TaIrNi in Imm2 by GGA-PBEsol -> conventional cell volume (Z = 2) 84.31 Å³
orthorhombic HfCuRbTe3 in Cmcm, no. 63 by r²SCAN -> conventional cell volume (24 atoms) 742.3 Å³
trigonal ZnSi36C36 in P-3m1, no. 164 by HSE -> conventional cell volume 761.4 Å³, number of formula units Z 1
monoclinic Bi2PbCaAs2O12 in C2, no. 5 by GGA-PBEsol -> unit-cell volume (Z = 2) 496.4 Å³
rhombohedral Al4YN5 in R3m, no. 160 by r²SCAN -> unit-cell volume (hexagonal axes, Z = 3) 344.4 Å³
rhombohedral NbLi7O6 in R3, no. 146 by r²SCAN -> unit cell volume (hexagonal axes, Z = 3) 383.9 Å³
NbN in P63mc by GGA-PBE -> unit cell volume 52.85 Å³, number of atoms in the cell 4
tetragonal NbTiC2 in P4/mmm, no. 123 by MACE-MPA-0 (machine-learned potential) -> unit-cell volume 43.20 Å³, number of atoms in the cell 4, volume per atom 10.80 Å³
orthorhombic TiGd2O5 by r²SCAN+U -> cell volume 445.8 Å³, number of atoms in the cell 32, volume per atom 13.93 Å³
orthorhombic HfGeSi2O8 in Pmmm, no. 47 by GGA-PBEsol -> volume of the unit cell 115.6 Å³, number of formula units Z 1, volume per atom 9.634 Å³
monoclinic Mn2Fe8O25P5 in C2/c, no. 15 by r²SCAN+U -> cell volume V (160 atoms) 1803 Å³, volume per atom 11.27 Å³
tetragonal GaNaS2 in I-42d, no. 122 by HSE -> unit cell volume 368.8 Å³, number of formula units Z 4